First-principles data

crystal  space group  case  method  remark  result
Ag5VS4Br2  Amm2  -  r²SCAN  -  density-of-states mass of conduction electrons 0.73 m₀; conduction band effective density of states N_c at 300 K 1.6e+19 cm⁻³; energy distance from the lowest conduction band to the next 0.29 eV; effective mass of a hole (m*_h) 0.76 m₀; hole density-of-states effective mass 1.8 m₀; valence-band effective DOS at 300 K 6.3e+19 cm⁻³
Y2NiRh4B4 (yttrium nickel rhodium boride)  Fmmm  -  r²SCAN  -  principal EFG component V_zz at the B site 0.71 ×10²¹ V/m²; quadrupole asymmetry parameter for boron 0.60; magnitude of e²qQ/h at the B site 0.695 MHz; highest nuclear quadrupole resonance frequency of boron 0.367 MHz
Sn2GeF6  P-1  conduction electrons  r2SCAN with spin–orbit coupling  -  max. power factor/τ (T = 300 K) 7.3 ×10¹⁰ W/(m K² s); max. power factor/τ (T = 600 K) 19 ×10¹⁰ W/(m K² s); max. power factor/τ (T = 900 K) 26 ×10¹⁰ W/(m K² s)
Nb3VO8 (niobium vanadium oxide)  Cm  -  r2SCAN+U  has imaginary modes; without LO-TO splitting  highest optical phonon frequency at Γ 836 cm^-1
CaTiF6 (calcium titanium fluoride)  Fm-3m  -  HSE  -  theoretical bandgap energy 7.07 eV
Eu3Dy2Si3 (europium dysprosium silicide)  I422  -  r²SCAN  4f moments left out  total magnetic moment per atom 0.88 Bohr magnetons per atom
Ga2AlAsSe3  Cm  (010) surface  r²SCAN  -  specific surface energy 0.50 J/m^2
Sc4Sn3 intermetallic  I-43d  -  r²SCAN  -  N(E_F) including spin-orbit coupling 0.18 per eV per atom
NbWMoS6  P3m1  +3% uniaxial strain along [11-20], other dimensions held  r²SCAN  -  density of electronic states g(E) within roughly 0.2 eV on either side of the Fermi level 0.301 states/eV per atom
film of Sc2Sb on Ge (110)  -  -  r2SCAN with HSE06 band edges  this method failed its lab check  Schottky barrier height for electrons 0.47 eV; Schottky barrier height for holes 0.18 eV
MgAu5Te (magnesium gold telluride)  P4/mmm  -  r²SCAN  -  principal EFG component V_zz at the Mg site -0.29 ×10²¹ V/m²; quadrupole asymmetry parameter for magnesium 0.00; magnitude of e²qQ/h at the Mg site 1.37 MHz; highest nuclear quadrupole resonance frequency of magnesium 0.412 MHz; principal EFG component V_zz at the Te site 40.5 ×10²¹ V/m²; quadrupole asymmetry parameter for tellurium 0.00
ScCuAl4 intermetallic  P4/mmm  (100)-oriented surface  r²SCAN  -  specific surface energy 1.52 J/m^2